DFT results

Calculations on BaPtSi3 (I4mm) with DFT (r2SCAN) yield a cell volume (Z = 2) of 197.3 Å³.
Calculations on the cesium erbium sulfide CsErS2 (R-3m, rhombohedral) with PBEsol+U yield a cell volume (hexagonal axes, Z = 3) of 330.7 Å³.
With DFT (r2SCAN), we obtain for the barium niobium oxide BaNb8O14 (Pbam, orthorhombic) a unit-cell volume (Z = 2) of 574.5 Å³.
Calculations on Mg6Y3ScCo4 (Cm) with hybrid DFT (HSE06) yield a unit cell volume of 582.2 Å³ and a number of formula units Z of 2.
Calculations on the Pt-Cd-Sn compound Pt2CdSn (P-6m2, hexagonal) with DFT (LDA) yield a volume of the unit cell of 77.83 Å³ and a number of formula units Z of 1.
With r2SCAN+D3(BJ), we obtain for Ge2S3Se (Cm, monoclinic) a cell volume of 321.9 Å³, a number of atoms in the cell of 12 and a volume per atom of 26.83 Å³.
Calculations on CaRhFeAsP (C2, monoclinic) with DFT (r2SCAN) (remark: doubtful: it relaxed to a cell whose proportions differ from the given one's by over 8%) yield a cell volume V of 168.8 Å³ and a number of atoms in the cell of 10.
Calculations on the lanthanum yttrium germanide LaYGe2 (Pmn21, orthorhombic) with DFT-PBEsol yield a unit-cell volume of 191.7 Å³, a number of atoms in the cell of 8 and a volume per atom of 23.96 Å³.
With HISS+SOC, we obtain for Cs3OI (Pm-3m, cubic) a unit cell volume (Z = 1) of 199.4 Å³.
With PET-OMAD-S (machine-learned potential), we obtain for YLuTaAsO8 (I-4m2, tetragonal) a conventional cell volume (24 atoms) of 330.2 Å³.
Calculations on the molybdenum chloride MoCl3 (Pm-3m, cubic) with AM05 yield a unit cell volume of 104.7 Å³ and a number of formula units Z of 1.
With hybrid DFT (HSE06), we obtain for the Ba-Pt-Zn compound BaPt4Zn (F-43m, cubic) a unit-cell volume of 457.0 Å³ and a number of formula units Z of 4.
With DFT (r2SCAN), we obtain for the copper mercury titanium sulfide Cu2HgTiS4 (I-42m, tetragonal) a unit cell volume of 323.1 Å³ and a number of formula units Z of 2.
With SevenNet-l3i5 (machine-learned potential), we obtain for Ga3Al2N4As (R3m, rhombohedral) (remark: doubtful: it relaxed to a cell whose proportions differ from the given one's by over 8%) a volume of the conventional unit cell (hexagonal axes) of 382.9 Å³ and a number of formula units Z of 3.
With PET-MAD-S 1.6 (machine-learned potential), we obtain for the cesium cadmium aluminum phosphide CsCdAlP2 (C2/m, monoclinic) a conventional cell volume of 564.1 Å³ and a number of atoms in the cell of 20.
With DFT (r2SCAN), we obtain for the Ru-Cu compound Ru2Cu3 (P2/m, monoclinic) a unit cell volume of 988.8 Å³ and a number of formula units Z of 16.